crystal; space group; method; largest atomic moment [μB]; magnetisation [T]; lead of parallel spins over the best other order [meV per magnetic atom]
Gd₂SnO₂Br₄; P3̄m1, No. 164; r2SCAN+rVV10; 6.85; 0.00; -4